Computed values

According to r²SCAN, Pd2ZnAl [Fm-3m] has a mean net atomic charge of Pd from Bader analysis of -1.13 e, a mean net atomic charge of Zn from Bader analysis of 0.45 e and a mean net atomic charge of Al from Bader analysis of 1.80 e.
According to r²SCAN, MgO6PtTe [P42nm] (at 600 K) has an ω at 50% κ_ph accumulation (100 nm grains) of 100 1/cm and an ω at 90% κ_ph accumulation (100 nm grains) of 216 1/cm.